Computed values

Compound	Symmetry	System	Method	Remark	Result
LaCuSe$_{2}$	P2$_{1}$/c	Se-site Br, 4e Wyckoff site, (x, y, z) = (0.41, 0.11, 0.72)	r²SCAN with HSE06 band edges	further charges may be stable	E(+1/0) - E$_{VBM}$ 1.71 eV; E$_{CBM}$ - E(+1/0) 0.02 eV
KNbF6	P42/mcm	-	r2SCAN	has imaginary modes	frequency of the most unstable phonon mode -26 cm^-1; maximum phonon wavenumber 697 cm^-1; highest long-wavelength LO phonon frequency ω$_{LO}$ 697 cm^-1
TlNaCdS$_{2}$	P2/c	-	PET-MAD-S 1.6 (machine-learned potential)	without LO-TO splitting	maximum zone-center phonon frequency (no LO-TO splitting) 324 cm^-1
MoReOs$_{8}$	Amm2	-	r2SCAN	-	shear modulus 250 GPa; modulus of elasticity 622 GPa